* BiIrP in P2_1/c, No. 14: DFT-PBEsol volume of the unit cell (12 atoms) 235.3 Å³, volume per atom 19.61 Å³
* chalcopyrite GaCuSe2: DFT-r2SCAN conventional cell volume 348.8 Å³, number of formula units Z 4
* Be5Cd2Hg3Te10 in I-42d, No. 122: r2SCAN+rVV10 cell volume V 2218 Å³, number of atoms in the cell 80
* Sn2TeSe4S2 in C2: r2SCAN+rVV10 unit cell volume 467.6 Å³, number of atoms in the cell 18
* Rh2CoFe5 in P4/mmm, No. 123: MACE-MPA-0 (machine-learned potential) cell volume 204.2 Å³, number of formula units Z 2
* D023 HfAl3 in I4/mmm: r2SCAN+D4 unit cell volume (16 atoms) 267.5 Å³, volume per atom 16.72 Å³
* NiGdO2 in P4/mmm, No. 123: HISS cell volume 47.80 Å³, number of formula units Z 1
* TlYS2 in R-3m: DFT-PBEsol volume of the unit cell (hexagonal axes, 12 atoms) 300.5 Å³
* Na2K2SeTe in P4mm, No. 99: DFT-r2SCAN cell volume V 191.0 Å³, number of formula units Z 1, volume per atom 31.84 Å³
* Zr4N2SbS in P-6m2, No. 187: DFT-r2SCAN unit-cell volume (Z = 1) 129.7 Å³
* HgMg3Te4 in P-43m, No. 215: PET-OMat-S (machine-learned potential) cell volume V (8 atoms) 281.0 Å³, volume per atom 35.12 Å³
* Bi3Zn4Rb in R-3m, No. 166: DFT-PBE cell volume (hexagonal axes) 739.0 Å³, number of atoms in the cell 24